Computed values

[GGA-PBE] ordered PdGe0.5Si0.5 (010) surface (#26), d_slab = 12.5 Å: surface energy = 1.43 J/m2
[GGA-PBE] Pd2B (110) surface (#140): surface energy = 1.00 J/m2
[LAK] cadmium metastannate (001) surface (#12), d_slab = 21.1 Å (remark: doubtful: it includes the strain energy of another functional's geometry): surface energy = 1.12 J/m2
[r²SCAN] wurtzite beryllium telluride (11-20) surface, d_slab = 16.0 Å (remark: doubtful: it includes the strain energy of another functional's geometry): surface energy = 0.40 J/m2
[r²SCAN] Mg2TiO3 (10-11) surface (#194) (remark: may be polar): surface energy = 1.60 J/m2
[MACE-MPA-0 (machine-learned potential)] MnFeCo2 (010) surface (#44), d_slab = 4.0 Å: surface energy = 2.04 J/m2
[GGA-PBE] La3Y (110) surface (#221): surface energy = 0.86 J/m2
[SevenNet-l3i5 (machine-learned potential)] W2MoCrN4 (010) surface (#8), d_slab = 4.2 Å: surface energy = 1.72 J/m2
[optB88-vdW] Al2GaP2As (P3m1), (11-20) surface, 5.9 Å film (remark: doubtful: it includes the strain energy of another functional's geometry): surface energy = 1.01 J/m2
[r²SCAN+rVV10] LiRu2Al3 (100) surface (#65): surface energy = 1.93 J/m2
[r²SCAN] Pt2Ge (011) surface (#62): surface energy = 1.31 J/m2
[r²SCAN+rVV10] Lu3SbS6 (01-12) surface (#146): surface energy = 0.63 J/m2
[PET-OMat-S (machine-learned potential)] CoNiSi4 (R-3m), (11-20) surface, 5.7 Å film: surface energy = 1.52 J/m2
[r²SCAN+rVV10] TlSc2InS4 (0001) surface (#187): surface energy = 0.19 J/m2
[r²SCAN] Mg2CuAs2 (P3m1), (01-11) surface: surface energy = 0.48 J/m2
[RPBE] SrNi2As2 (101) surface (#139), d_slab = 3.8 Å (remark: doubtful: it includes the strain energy of another functional's geometry): surface energy = 0.69 J/m2
[rev-vdW-DF2] Hf2CN (110) surface (#123), d_slab = 6.8 Å: surface energy = 2.00 J/m2
[GGA-PBE] ordered Cd0.5Hg0.5Se0.5Te0.5 (11-20) surface (#156), d_slab = 11.4 Å: surface energy = 0.12 J/m2
[r²SCAN] Ti5SiSb2 (100) surface (#140): surface energy = 1.48 J/m2
[GGA-PBE] ThCr2Si2-type SrCo2Si2 (I4/mmm), (001) surface, another cut, no spin: surface energy = 1.10 J/m2
[r²SCAN] scandium oxyfluoride (011) surface (#43): surface energy = 0.86 J/m2
[SevenNet-0 (machine-learned potential)] CsKSe (F-43m), (110) surface, 8.5 Å film: surface energy = 0.16 J/m2
[GGA-PBE] fluorite-type lanthanum dihydride (331) surface: surface energy = 0.79 J/m2
[GGA-PBEsol] ordered Mg0.5Cd0.5S (11-20) surface (#156), d_slab = 12.2 Å: surface energy = 0.49 J/m2